{"formula": "film of BaIr on amorphous Al₂O₃", "xc": "r²SCAN with HSE06 band edges", "remark": "a learned potential made the glass; doubtful", "hole barrier [eV]": 4.81}
{"formula": "α-quartz SiO2", "sg": "P3221", "case": "S on O's site next to interstitial Cu", "xc": "HSE06", "metastable transition level above valence band (+1/0) [eV]": 6.35, "metastable transition level below conduction band (+1/0) [eV]": 1.43}